[PBEsol] Re3Co in P63/mmc: formation energy per atom = -0.08 eV per atom
[r2SCAN] LaFe2Al3 in P6/mmm: imaginary part of the interband dielectric function at 0.5 eV = 23, imaginary part of the interband dielectric function at 0.75 eV = 26, imaginary part of the interband dielectric function at 1 eV = 27, imaginary part of the interband dielectric function at 1.25 eV = 25, imaginary part of the interband dielectric function at 1.5 eV = 18, imaginary part of the interband dielectric function at 2 eV = 20
[r2SCAN+rVV10] Fm-3m TaN(100) covered by Pm-3m TaIr3(100): work of separation = 4.34 J/m2, shortest nearest-neighbor distance across the interface = 2.40 angstrom, contact potential difference Φ(film) − Φ(substrate) = 1.95 eV
[r2SCAN+U] CsNiAcF6 in Imma: average Bader charge of Cs = 0.93 e, average Bader charge of Ni = 1.48 e, average Bader charge of Ac = 2.48 e, average Bader charge of F = -0.82 e
[r2SCAN] Cd3Zr2O7 in Cmc21: D_calc = 6.68 g/cm3, signed distance to the hull of all other phases (positive above) = 48 meV atom⁻¹, cohesion energy = 5.32 eV per atom
[Boltzmann equation in PET-OMat, on a structure that the potential relaxed and DFT didn't] VF2 in Pnma, temperature: 300: mean relative phonon linewidth at 300 K (BTE, machine-learning potential) = 1.10 %, off-diagonal share of the lattice thermal conductivity at 300 K in an MLIP-based BTE calculation = 2.00 %, MLIP-BTE ratio of four-phonon to total scattering for heat-conducting modes at T = 300 K = 11.0 %, phonon MFP at 50% of cumulative κL at 300 K from the Boltzmann transport equation with an MLIP = 30.3 nm
[r2SCAN] Ti3Nb3Ir2 in R32: density of states at the Fermi level = 0.60 per eV per atom
[r2SCAN+U] Ca2ErUO6 in R3: electron density-of-states effective mass = 7.2 m_e, Nc at 300 K = 4.8e+20 cm^-3, E(next same-spin CB) − E(lowest CB) = 0.00 eV, separation between the spin-up and spin-down conduction band minima = 0.19 eV, effective hole mass for density of states calculations = 37 m_e, valence band effective density of states Nv at 300 K = 5.7e+21 cm^-3
[r2SCAN+rVV10] K2NaUSe4 in P2/m: formation energy per atom = -1.46 eV per atom
[r2SCAN] SnCSi6 in Pmm2: D_calc = 3.351 g/cm3, avg. NN distance rNN = 2.193 angstrom, lattice parameter along the a axis = 3.701 angstrom, unit-cell parameter b = 7.580 angstrom, lattice parameter c = 5.286 angstrom, mean nearest-neighbour (NN) distance of tin for a coordination number of 4 = 2.518 angstrom
[r2SCAN] Cr3Rh5 in Cmmm: compression modulus = 208 GPa
[PBEsol] ScGa2AlSb4 in C2/m (remark: without LO-TO splitting): highest optical phonon frequency at Γ = 222 cm-1
[r2SCAN+rVV10] K2Sc2HfSe6 in C2/m: average Bader charge of K = 0.81 e, average Bader charge of Sc = 1.81 e, average Bader charge of Hf = 2.14 e, average Bader charge of Se = -1.23 e
[r2SCAN+U] A-site-ordered perovskite YCu3Mn4O12 in Im-3: yttrium 4d density of states at the Fermi energy per eV per yttrium atom = 0.009, copper 3d density of states at the Fermi energy per eV per copper atom = 0.10, manganese 3d density of states at the Fermi energy per eV per manganese atom = 0.43, oxygen 2p density of states at the Fermi energy per eV per oxygen atom = 0.083
[HSE06] Na4CuTeO6 in C2/c: magnitude of the largest Cu magnetic moment within atomic spheres = 0.71 μB
[r2SCAN] Nb7W in I4/mmm: unscreened Drude plasma frequency ħω_p = 7.77 eV, minimum unscreened ħω_p over polarizations = 7.10 eV, lowest plasmon energy ħω_pl = 11.20 eV, Q_LSP (−ε′/ε″) at 633 nm = 0.10, solar absorptance of an opaque sample = 31 %, visible light transmittance of a 10 nm film = 20 %
[r2SCAN with HSE06 band edges] Y4C7 in P21/c, P-on-C substitution, site 4e, (x, y, z) = (0.21, 0.12, 0.95), μ limit with the lowest defect E_form: formation energy (charge +1, Fermi level at VBM) = -0.58 eV, formation energy (charge 0, Fermi level at VBM) = 0.59 eV
[r2SCAN] KTl2GaF6 in Fm-3m: E above hull = 9 meV atom⁻¹, cohesion energy = 3.91 eV per atom, D_calc = 6.20 g/cm3, ΔHf (incl. SOC) = -2.558 eV per atom
[PBE] monoclinic CrS (remark: in its own antiferromagnetic order): magnetization M = 0.00 μB/atom
[r2SCAN+rVV10] Pnma GdScO3(110) covered by R-3m B13C2(0001) (remark: this method failed a lab check: work of separation): work of separation = 2.85 J/m2
[r2SCAN] Ti4ZnGa3 in Fmmm: 450 nm reflectance = 47 %, 550 nm reflectance = 48 %, 633 nm reflectance = 49 %, 650 nm reflectance = 49 %
[r2SCAN] Ba2ScTaS6 in R-3m: Ba 5p PDOS per atom integrated over occupied states = 6.0, barycentre of the filled part of the Ba 5p band referenced to the valence band edge Ev = -12.96 eV, Sc 3d PDOS per atom integrated over occupied states = 1.8, Ta 5d PDOS per atom integrated over occupied states = 3.6, S 3p PDOS per atom integrated over occupied states = 4.9, barycentre of the filled part of the S 3p band referenced to the valence band edge Ev = -2.42 eV
[r2SCAN + spin-orbit coupling] Ge4As2Te7 in R-3m, hole-type charge carriers (remark: The undoped crystal's own electrons and holes change the coefficient by 10 μV/K or more up to 10¹⁸ per cm³ at 300 K, up to 10¹⁹ at 600 K and up to 10²⁰ at 900 K, and the second set's often at heavier doping and lower temperature too. Those values hang on the gap, and on giving electrons and holes the same relaxation time. r2SCAN can close a real gap): S (900 K, doping 1e+21 cm⁻³) = 90 μV/K
[HSE06] LiBS2 in Pna21: calculated minimum direct band gap = 4.52 eV
[OFR2] VPt3Zn2 in P4/mmm: N(E) within ~0.2 eV of EF = 0.530 states/eV per atom
[r2SCAN] TcFeAl in I4mm: shear modulus μ = 98 GPa, Young modulus = 247 GPa
[r2SCAN with HSE06 band edges] BaSr2O3 in P-3m1, Sr vacancy, in the growth that favours it most (remark: further charges may be stable): defect formation enthalpy with the Fermi energy at midgap = 1.06 eV
[r2SCAN + spin-orbit coupling] Ba2Zn2P2O in C2/m (remark: The undoped crystal's own electrons and holes change the coefficient by 10 μV/K or more up to 10¹⁸ per cm³ at 900 K, and the second set's often at heavier doping and lower temperature too. Those values hang on the gap, and on giving electrons and holes the same relaxation time. r2SCAN usually makes a gap too narrow. HSE06 gives these bands a gap of 1.61 eV): number density of carriers of each sign without doping at 600 K = 5.6e+14 cm^-3, number density of carriers of each sign without doping at 900 K = 5.6e+16 cm^-3
[BLYP] SrRuO3 in Imma: calculated energy band gap = 0.00 eV; vs measured: SrRuO3 (phase not stated): band gap = 0 eV (metallic, no gap)
[PBEsol] PdPtSi2 in P4mm, uniaxial [100] strain of +0.5%: mean atomic volume = 14.2 Å³ per atom
[r2SCAN] ordered PbGe0.5Si4.5 in P3m1: N(E) within ~0.4 eV of EF = 0.168 states/eV per atom
[HSE06] bixbyite In2O3 in Ia-3, complex of a C-on-O substitution and a Ga-on-In substitution: total spin moment for q = +4 = 0 μB, total spin moment for q = +3 = 1 μB, total spin moment for q = +2 = 0 μB